Computed values

β-Ga2O3, sulfur-magnesium pair (S_O–Mg_Ga) | PBE0 (remark: Mg_Ga–S_O(+5) has rearranged away from the named sites; Mg_Ga–S_O(+5) may not be converged; S_O(+4) may not be converged; the host may rearrange around S_O(+4)) | E_bind for Mg_Ga• + S_O•••• → (Mg_Ga–S_O)••••• (positive = bound): 3.50 eV
monoclinic HfO2 in P2_1/c, lithium-zirconium pair (Li_i–Zr_Hf) | r2SCAN (remark: some electrons of Zr_Hf–Li_i(0) may be the host's own) | E_bind for Zr_Hf× + Li_i× → (Zr_Hf–Li_i)× (positive = bound): 0.24 eV